| Compound | Space group | Functional | Ce local moment (Pm 4f moments not included) [μ_B] |
|---|---|---|---|
| Rb4CePm3S8 | R-3m | r2SCAN+rVV10 | 0.99 |